| compound | symmetry | theory | result |
|---|---|---|---|
| NiPtAg2O4 | P2/m | HSE06 | cell volume V (8 atoms) 102.7 Å³ |
| La2ZrS5 | Pnma | HSEsol | conventional cell volume 680.0 Å³; number of atoms in the cell 32; volume per atom 21.25 Å³ |
| CrCl | P2/c | r2SCAN+U | unit cell volume (8 atoms) 171.0 Å³ |
| Ni2TiSn | Fm-3m | LDA | volume of the unit cell 213.4 Å³; number of atoms in the cell 16; volume per atom 13.34 Å³ |
| Li4SnSiS6 | Cm | HISS | volume of the conventional unit cell (24 atoms) 496.2 Å³; volume per atom 20.67 Å³ |
| monazite-type strontium selenate | - | r²SCAN | unit-cell volume (Z = 4) 349.7 Å³ |
| rock salt lead selenide | - | r²SCAN | unit cell volume (8 atoms) 235.8 Å³ |
| KLaSnF6 | P3 | GGA-PBEsol | unit cell volume 138.8 Å³; number of formula units Z 1 |